B3 Gd1 O6 (space group C2/c, #15), T = 600 K by r2SCAN => median mean free path of heat-carrying phonons 1.5 nm, median heat-carrier speed 3.3 km/s, median relaxation time τ of the heat carriers 0.53 ps
Al2 Cr1 Ga1 S6 (space group C2/c, #15), T = 600 K by r2SCAN => median mean free path of heat-carrying phonons 41 nm, median heat-carrier speed 3.8 km/s, median relaxation time τ of the heat carriers 9.9 ps